Ru3CoAgAl4 [Fmm2, no. 42], under biaxial strain of +3.6% in the (001) plane by PBEsol+DMFT => maximum dynamically screened moment of a d shell in the paramagnetic state 1.488 Bohr magnetons, maximum instantaneous local moment of a d shell 1.813 Bohr magnetons, mass enhancement factor 1.988
CoPt2Cu5 [I4/mmm, no. 139] by PBEsol+DMFT => maximum dynamically screened moment of a d shell in the paramagnetic state 1.690 Bohr magnetons, maximum instantaneous local moment of a d shell 1.860 Bohr magnetons